First-principles data

YLuH₂O₂S₂ (#6) was studied in SCAN, where its volume of the conventional unit cell (8 atoms) equals 119.1 Å³ and its volume per atom equals 14.89 Å³.